Calculated properties

crystalline HfTiC2 on amorphous Al2O3; r2SCAN (remark: a learned potential made the glass; this method failed its lab check); effective work function: 4.514 eV
Nb3Co on amorphous ZrO2; r2SCAN (remark: a learned potential made the glass; this method failed a lab check: effective work function on HfO₂); effective work function: 3.908 eV